First-principles data

Crystal; Symmetry; Theory; Result
Ta2Se3; P21/m; DFT-r2SCAN; "conventional cell volume 203.5 Å³; number of atoms in the cell 10; volume per atom 20.35 Å³"
C1 Ta1 Zr1; R3m, No. 160; DFT-HSE06; "conventional cell volume (hexagonal axes) 137.7 Å³; number of atoms in the cell 9"
Cl2 Se3 Tl2; C2, No. 5; r2SCAN+rVV10; "volume of the unit cell (Z = 2) 414.1 Å³; volume per atom 29.58 Å³"
Mg3CdF8; Pm-3m; CHGNet 0.3.0 (machine-learned potential); "volume of the conventional unit cell 136.8 Å³; number of formula units Z 1; volume per atom 11.40 Å³"
Al5 Co2 Zr1; I4/mmm, No. 139; DFT-r2SCAN; "unit cell volume 229.1 Å³; number of atoms in the cell 16"
Ag4 Ga3 In1; Imm2, No. 44; DFT-r2SCAN; "unit cell volume 298.9 Å³; number of formula units Z 2"
NaLiTa2Se6; Cmmm; MACE-MPA-0 (machine-learned potential); "unit cell volume (20 atoms) 480.9 Å³; volume per atom 24.04 Å³"
O3-NaCrO2; R-3m; r2SCAN+U; "unit cell volume (hexagonal axes) 121.9 Å³; number of formula units Z 3; volume per atom 10.16 Å³"
Ag1 Sb1 Te1; Pnma, No. 62; r2SCAN+rVV10; "volume of the conventional unit cell (Z = 4) 391.2 Å³; volume per atom 32.60 Å³"
F1 H1 K1 Na1; R3m, No. 160; DFT-r2SCAN; volume of the conventional unit cell (hexagonal axes, 12 atoms) 196.6 Å³
BaInAlGe2; P3m1; DFT-r2SCAN; "unit cell volume 133.9 Å³; number of formula units Z 1"
Ga1 In1 Sb2; Pmn21, No. 31; DFT-r2SCAN; "unit cell volume 510.4 Å³; number of atoms in the cell 16; volume per atom 31.90 Å³"
calcium tungsten oxide; I41/amd, No. 141; DFT-PBE; "unit-cell volume 374.0 Å³; number of atoms in the cell 24; volume per atom 15.58 Å³"
In1 O3 Sc1; R3c, No. 161; DFT-r2SCAN; "unit cell volume (hexagonal axes) 366.9 Å³; number of formula units Z 6"
C1 Cl2 Sc2; R-3m, No. 166; r2SCAN+D3(BJ); volume of the conventional unit cell (hexagonal axes, Z = 3) 268.8 Å³
Mo1 N2 Nb1; Pmma, No. 51; DFT-PBE; "conventional cell volume 83.71 Å³; number of atoms in the cell 8; volume per atom 10.46 Å³"